Calculated properties

formula	symmetry	case	theory	remark	result	measured
La2S3	Pnma	-	HSE06+SOC	-	900 K thermoelectric power (TEP) without doping -562 μV K⁻¹	-
orthorhombic CdBeS2	#26	free holes	HSE06+SOC	-	300 K Seebeck coefficient when doped to 1e+18 carriers per cubic centimeter 496 μV K⁻¹; 300 K Seebeck coefficient when doped to 1e+19 carriers per cubic centimeter 300 μV K⁻¹; 300 K Seebeck coefficient when doped to 1e+20 carriers per cubic centimeter 127 μV K⁻¹; 300 K Seebeck coefficient when doped to 1e+21 carriers per cubic centimeter 39 μV K⁻¹	-
cubic CsSnI3	#221	-	r2SCAN+rVV10	-	hydrostatic pressure coefficient of the energy gap -264 meV/GPa; computed band-gap deformation potential dE_g/d ln V 5.08 eV; computed V(∂E_g^dir/∂V) 5.08 eV; bulk modulus B 19.3 GPa	-
tetragonal Ga2MoWO8F2	#115	-	PET-OMat-S+D3(BJ) (machine-learned potential)	without LO-TO splitting	highest Γ-point phonon frequency 963 cm^-1	-
monoclinic Ca5Au2	#15	neutral Ca vacancy, 8f (0.22, 0.08, 0.32), under calcium-rich growth conditions	r2SCAN meta-GGA	-	formation energy E_f 1.43 eV	-
ZrIr2	Fd-3m	-	r2SCAN meta-GGA	-	incompressibility 266 GPa	-
RuGa3	P42/mnm	Sn on Ga's site, site 8j at 0.35 0.35 0.27, in the growth that favours it most	r2SCAN with HSE06 band edges	-	formation energy ΔE_f with the Fermi level at the center of the bandgap 0.32 eV	-
hexagonal Fe3Si	#194	-	r2SCAN+SOC	-	magnetocrystalline anisotropy energy per unit volume -0.81 MJ/m³; magneto-crystalline anisotropy energy E_MCA -0.077 meV per magnetic atom; spin part of the magnetisation 1.80 T	Fe3Si (D0_3 (AlFe3 type), Fm-3m): magnetic anisotropy constant = 0.0108 MJ/m³ (0 K); Fe3Si (Fm-3m): saturation magnetisation = 1.24 T
orthorhombic CsBa2NpO5	#71	-	r2SCAN+U	-	mean Bader atomic volume of cesium 34.9 Å^3; mean Bader atomic volume of barium 25.4 Å^3; mean Bader atomic volume of neptunium 14.9 Å^3; mean Bader atomic volume of oxygen 16.2 Å^3	-
Zr4Rh	Cc	-	r2SCAN meta-GGA	-	n(Zr 4d) per atom summed over filled states 3.1; occupied Zr 4d band centre relative to E_F -1.68 eV; n(Rh 4d) per atom summed over filled states 8.3; occupied Rh 4d band centre relative to E_F -3.00 eV	-
monoclinic Rb2NaCu2Cl6	#12	-	r2SCAN+U+rVV10	-	mean atomic volume 26.9 Å^3/atom	-
monoclinic KAgBeBr4	#11	-	r2SCAN+rVV10 shifted to the HSE06 gap	-	refractive index extrapolated to infinite wavelength 1.84; ion-clamped dielectric constant 3.39; n(589 nm) 1.88; double refraction at long wavelengths 0.038; refractive-index anisotropy at 589 nm 0.040; Abbe value 35	-
hexagonal TmCo4B	#191	-	r2SCAN meta-GGA	-	Fermi-level DOS projected onto Tm 5d orbitals (per eV per Tm atom) 0.28; Fermi-level DOS projected onto Co 3d orbitals (per eV per Co atom) 0.65; Fermi-level DOS projected onto B 2p orbitals (per eV per B atom) 0.23	-
trigonal BaAg2S2	#164	Ba(3d5/2) photoemission peak	HSE06 hybrid DFT	-	core-level binding energy referenced to the VBM 774.80 eV	-
monoclinic Ba2AcPaN4	#10	-	r2SCAN meta-GGA	-	EFG V_zz (Ac) 52.3 ×10²¹ V/m²; actinium electric field gradient (EFG) asymmetry parameter 0.91	-
MnAl2(PO4)2(OH)2·8H2O	P-1	-	HSE06 hybrid DFT	-	largest magnitude of the magnetisation integrated over one Mn-centred atomic sphere 4.30 Bohr magnetons	-
tetragonal GaPSe4	#112	-	PET-OMat-S+D3(BJ) (machine-learned potential)	doubtful: it relaxed to a cell whose proportions differ from the given one's by over 8%	E_form -0.24 eV atom⁻¹	-
tetragonal FePt5Cu2	#139	-	HSE06 hybrid DFT	-	computed band gap 0.00 eV	-
cubic Ag4(SO4)Te	#198	free holes	r2SCAN+SOC	The undoped crystal's own electrons and holes change the coefficient by 10 μV/K or more up to 10¹⁸ per cm³ at 900 K, and the second set's often at heavier doping and lower temperature too. Those values hang on the gap, and on giving electrons and holes the same relaxation time. r2SCAN usually makes a gap too narrow. HSE06 gives these bands a gap of 1.73 eV; The holes are so heavy that they may hop rather than move in bands, which the calculation assumes	900 K Seebeck coefficient when doped to 1e+18 carriers per cubic centimeter 374 μV K⁻¹; 900 K Seebeck coefficient when doped to 1e+19 carriers per cubic centimeter 601 μV K⁻¹; 900 K Seebeck coefficient when doped to 1e+20 carriers per cubic centimeter 408 μV K⁻¹; 900 K Seebeck coefficient when doped to 1e+21 carriers per cubic centimeter 209 μV K⁻¹	-
orthorhombic Sc6Co2Cu	#71	-	r2SCAN meta-GGA	-	modulus of rigidity 28.9 GPa; modulus of elasticity in tension 76.7 GPa; negative ratio of transverse to axial strain 0.33; mass density 4.37 g/cm³; bulk modulus B 74.5 GPa; elastic anisotropy (universal index) 0.14	-
tetragonal In4GaNAs4	#82	neutral In-on-As antisite, pure-element reservoirs, 30-atom supercell	r2SCAN meta-GGA	-	formation energy E_f 2.48 eV	-
NaRuF5	C2/c	-	r2SCAN meta-GGA	-	m_e*[001] 13 m0	-
matteuccite (NaHSO4·H2O)	-	-	r2SCAN meta-GGA	-	n(H 1s) per atom summed over filled states 0.4; hydrogen 1s band centre (filled states only, valence band top at zero) -6.59 eV; n(S 3p) per atom summed over filled states 1.3; sulfur 3p band centre (filled states only, valence band top at zero) -5.97 eV; n(O 2p) per atom summed over filled states 4.9; oxygen 2p band centre (filled states only, valence band top at zero) -2.78 eV	-
hexagonal Mg2PtGa3	#194	-	r2SCAN meta-GGA	-	worst-axis ρ_0λ 18.0 ×10⁻¹⁶ Ω m²	-
orthorhombic HfCo	#71	-	r2SCAN meta-GGA	-	magnitude of m_s(Hf) with SOC 0.12 Bohr magnetons	-
tetragonal Sr2CoO2Cl2	#139	-	r2SCAN+U shifted to the HSE06 gap	-	refractive index for 589 nm light polarised normal to the c axis 1.91; RI at 589 nm (along c) 1.87	-
orthorhombic CuAu8In2	#71	-	r2SCAN meta-GGA	-	CIELAB lightness L* 86; redness (a*) 5; CIE b* 6; C* 8	-
monoclinic Ce2AlVO6	#14	-	r2SCAN+U	-	E_form -3.43 eV atom⁻¹	-
monoclinic InGa2Sb3	#9	(010) slab, outermost layer InGaSb, subsurface Sb, from the bulk band edges	HSE06 hybrid DFT	-	surface electron affinity 4.12 eV	-
tetragonal EuYbH2I2	#99	-	r2SCAN+rVV10	-	density of states effective mass for electrons 0.24 m0; 300 K effective density of conduction-band states N_C 2.9e+18 cm^-3; energy distance to the next-lowest conduction band with the same spin orientation 0.98 eV; energy of the opposite-spin conduction band minimum above the CBM 0.13 eV; energy separation to the next valence band of the same spin 0.00 eV; energy separation between the spin-up and spin-down valence-band maxima 0.03 eV	-
orthorhombic C6H5I2N	#19	ε_biax = +2% in the (010) plane, all other strains zero	AK13	-	computed band gap 3.34 eV	-
tetragonal InScAl2Sb4	#82	-	r2SCAN meta-GGA	-	orientationally averaged effective hole mass (harmonic average) 0.482 m0	-